[r²SCAN] BaSr2W2O9 [R-3m]: net magnetic moment = 0.00 μB/formula unit